DFT results

1. Pd4Zn3Al (space group I4/mmm): r2SCAN volume of the unit cell 224.0 Å³, number of formula units Z 2
2. Sr4Fe3ZrO12 (space group Im-3): PBE volume of the unit cell (Z = 2) 496.4 Å³
3. GaGeSe (space group R-3m): r²SCAN+rVV10 volume of the unit cell (hexagonal axes, 18 atoms) 433.3 Å³
4. CsAu2Br3 (space group Cmcm): SevenNet-0 (machine-learned potential) (remark: doubtful: it relaxed to a cell whose proportions differ from the given one's by over 8%) volume of the unit cell (Z = 4) 920.4 Å³, volume per atom 38.35 Å³
5. TaNiPt2 (space group P21): r2SCAN volume of the unit cell 232.3 Å³, number of atoms in the cell 16
6. K2NiF4-type Sr2CoO4: r2SCAN volume of the unit cell 178.9 Å³, number of formula units Z 2, volume per atom 12.78 Å³
7. BaCa2Mg (space group Fm-3m): r2SCAN volume of the unit cell 620.2 Å³, number of atoms in the cell 16, volume per atom 38.76 Å³
8. YIF8 (space group P21): r²SCAN+rVV10 volume of the unit cell (Z = 2) 319.8 Å³
9. CoNi2Si6 (space group Immm): r²SCAN+rVV10 volume of the unit cell (Z = 2) 227.5 Å³
10. AgGaSe2 (space group P-4m2): BEEF-vdW volume of the unit cell (4 atoms) 105.8 Å³
11. Ga2AlN3 (space group P-3m1): rSCAN volume of the unit cell (6 atoms) 53.90 Å³, volume per atom 8.983 Å³
12. Ba4ZnAu (space group P4/mmm): HISS volume of the unit cell (6 atoms) 272.1 Å³, volume per atom 45.36 Å³
13. HfSeTe (space group P3m1): PBE+D3(BJ) volume of the unit cell (Z = 1) 79.39 Å³
14. CaEuFe4Si4 (space group Cmmm): r2SCAN (remark: doubtful: it relaxed to a cell whose proportions differ from the given one's by over 8%) volume of the unit cell 317.4 Å³, number of atoms in the cell 20
15. hexagonal ZnS: r²SCAN+rVV10 volume of the unit cell (4 atoms) 77.52 Å³
16. TlAuS (space group Pmma): r²SCAN+rVV10 volume of the unit cell (Z = 2) 154.9 Å³
17. TaCu (space group C2/m): optB88-vdW volume of the unit cell 306.0 Å³, number of formula units Z 10, volume per atom 15.30 Å³
18. USi2 (space group I41/amd): r²SCANh volume of the unit cell 227.6 Å³, number of formula units Z 4
19. La2AsSe (space group Pmmn): PET-OMAD-S (machine-learned potential) volume of the unit cell 225.7 Å³, number of atoms in the cell 8
20. GdGa2 (space group I41/amd): r2SCAN volume of the unit cell 255.2 Å³, number of formula units Z 4, volume per atom 21.27 Å³
21. ordered InAs0.75Sb0.25 (space group R3m): GFN1-xTB (tight binding) volume of the unit cell (hexagonal axes) 712.9 Å³, number of atoms in the cell 24, volume per atom 29.70 Å³
22. tetragonal SrTiO3: PBE volume of the unit cell (20 atoms) 244.5 Å³
23. In2Al3P2Sb3 (space group R3m): r²SCAN+SOC volume of the unit cell (hexagonal axes) 834.5 Å³, number of atoms in the cell 30, volume per atom 27.82 Å³
24. ordered LiAl0.5Ga0.5Se2 (space group C2): PBEsol (remark: doubtful: it relaxed to a cell whose proportions differ from the given one's by over 8%) volume of the unit cell (16 atoms) 371.1 Å³